TiPd5Au6 in Cmmm, no. 65
functional: DFT-r2SCAN
EFG V_zz (Ti): -0.72 ×10²¹ V/m²
Ti-site field-gradient asymmetry parameter: 0.95
Ti quadrupolar coupling magnitude: 4.28 MHz
highest Ti NQR frequency: 0.828 MHz

Ba2Au2P in C2/m, no. 12
functional: r²SCAN+rVV10
EFG V_zz (P): -5.34 ×10²¹ V/m²

Tl3Ca2CeSe6 in C2/m, no. 12
functional: r²SCAN+rVV10
EFG V_zz (Ca): 0.63 ×10²¹ V/m²
Ca-site field-gradient asymmetry parameter: 0.24
Ca quadrupolar coupling magnitude: 0.617 MHz
highest Ca NQR frequency: 0.131 MHz

Zn2PN3 in Cmc21
functional: DFT-r2SCAN
EFG V_zz (Zn): 4.75 ×10²¹ V/m²
Zn-site field-gradient asymmetry parameter: 0.37
Zn quadrupolar coupling magnitude: 14.0 MHz
highest Zn NQR frequency: 4.09 MHz
EFG V_zz (P): -4.79 ×10²¹ V/m²
P-site field-gradient asymmetry parameter: 0.66

CsAtCl2 in R-3m
functional: r²SCAN+rVV10
EFG V_zz (Cl): 19.9 ×10²¹ V/m²
Cl-site field-gradient asymmetry parameter: 0.00
Cl quadrupolar coupling magnitude: 39.3 MHz
highest Cl NQR frequency: 19.6 MHz

LaTiSbO6 in Pna2_1, no. 33
functional: DFT-r2SCAN
EFG V_zz (La): 17.1 ×10²¹ V/m²
La-site field-gradient asymmetry parameter: 0.38
La quadrupolar coupling magnitude: 85.0 MHz
highest La NQR frequency: 17.9 MHz
EFG V_zz (Ti): 2.01 ×10²¹ V/m²
Ti-site field-gradient asymmetry parameter: 0.98

Ba2Pd4CuSn3 in P-4m2, no. 115
functional: DFT-r2SCAN
EFG V_zz (Ba): 2.14 ×10²¹ V/m²
Ba-site field-gradient asymmetry parameter: 0.95
Ba quadrupolar coupling magnitude: 12.2 MHz
highest Ba NQR frequency: 6.97 MHz
EFG V_zz (Cu): 2.10 ×10²¹ V/m²
Cu-site field-gradient asymmetry parameter: 0.00

CdVO3Cl in Pnma
functional: DFT-r2SCAN
EFG V_zz (Cl): -8.18 ×10²¹ V/m²
Cl-site field-gradient asymmetry parameter: 0.80
Cl quadrupolar coupling magnitude: 16.2 MHz
highest Cl NQR frequency: 8.90 MHz

CaYAgS3 in Cmcm
functional: DFT-r2SCAN
EFG V_zz (Ag): 4.42 ×10²¹ V/m²
Ag-site field-gradient asymmetry parameter: 0.10
EFG V_zz (Ca): -1.57 ×10²¹ V/m²
Ca-site field-gradient asymmetry parameter: 0.89
Ca quadrupolar coupling magnitude: 1.55 MHz
highest Ca NQR frequency: 0.305 MHz

Sc2IrCuGa4 in Amm2, no. 38
functional: DFT-r2SCAN
EFG V_zz (Cu): 2.96 ×10²¹ V/m²
Cu-site field-gradient asymmetry parameter: 0.34
Cu quadrupolar coupling magnitude: 15.7 MHz
highest Cu NQR frequency: 8.02 MHz

LuO(IO3) in Pca2_1, no. 29
functional: r²SCAN+rVV10
EFG V_zz (Lu): 19.1 ×10²¹ V/m²
Lu-site field-gradient asymmetry parameter: 0.29
Lu quadrupolar coupling magnitude: 1613 MHz
highest Lu NQR frequency: 343 MHz
EFG V_zz (I): -58.0 ×10²¹ V/m²
I-site field-gradient asymmetry parameter: 0.17

Mg2CoRuGe2 in Ibam, no. 72
functional: DFT-r2SCAN
EFG V_zz (Ge): -3.07 ×10²¹ V/m²
Ge-site field-gradient asymmetry parameter: 0.58
Ge quadrupolar coupling magnitude: 14.6 MHz
highest Ge NQR frequency: 2.36 MHz

BaCo(CO3)F2 in P6_3, no. 173
functional: r²SCAN+U
EFG V_zz (Ba): 3.24 ×10²¹ V/m²
Ba-site field-gradient asymmetry parameter: 0.03
Ba quadrupolar coupling magnitude: 18.5 MHz
highest Ba NQR frequency: 9.24 MHz
EFG V_zz (Co): -7.42 ×10²¹ V/m²
Co-site field-gradient asymmetry parameter: 0.01

Zr2I3Br3 in P-62m, no. 189
functional: r²SCAN+rVV10
EFG V_zz (Zr): -12.0 ×10²¹ V/m²
Zr-site field-gradient asymmetry parameter: 0.00
Zr quadrupolar coupling magnitude: 51.2 MHz
highest Zr NQR frequency: 15.4 MHz
EFG V_zz (I): -17.7 ×10²¹ V/m²
I-site field-gradient asymmetry parameter: 0.69

CoAgZn6 in P4/mmm, no. 123
functional: DFT-r2SCAN
EFG V_zz (Co): -7.01 ×10²¹ V/m²
Co-site field-gradient asymmetry parameter: 0.00
Co quadrupolar coupling magnitude: 71.2 MHz
highest Co NQR frequency: 15.3 MHz
EFG V_zz (Ag): 1.01 ×10²¹ V/m²
Ag-site field-gradient asymmetry parameter: 0.00

Co5Si2B in I4/mcm, no. 140
functional: DFT-r2SCAN
EFG V_zz (Si): 4.19 ×10²¹ V/m²
Si-site field-gradient asymmetry parameter: 0.15
EFG V_zz (B): 0.76 ×10²¹ V/m²
B-site field-gradient asymmetry parameter: 0.00
B quadrupolar coupling magnitude: 0.749 MHz
highest B NQR frequency: 0.374 MHz

C18H16ClN2OP in P-1, no. 2
functional: r²SCAN+rVV10
EFG V_zz (P): -0.79 ×10²¹ V/m²
P-site field-gradient asymmetry parameter: 0.43
EFG V_zz (O): 8.60 ×10²¹ V/m²
O-site field-gradient asymmetry parameter: 0.06
O quadrupolar coupling magnitude: 5.33 MHz
highest O NQR frequency: 1.60 MHz

Sr2FeAlO6 in P4/mmm
functional: r²SCAN+U
EFG V_zz (Sr): -0.16 ×10²¹ V/m²
Sr-site field-gradient asymmetry parameter: 0.00
Sr quadrupolar coupling magnitude: 1.14 MHz
highest Sr NQR frequency: 0.191 MHz
EFG V_zz (Fe): -3.20 ×10²¹ V/m²
Fe-site field-gradient asymmetry parameter: 0.00

Ti4Cr2Ge3C3 in C2/c, no. 15
functional: DFT-r2SCAN
EFG V_zz (Cr): 0.84 ×10²¹ V/m²
Cr-site field-gradient asymmetry parameter: 0.16
Cr quadrupolar coupling magnitude: 3.05 MHz
highest Cr NQR frequency: 1.53 MHz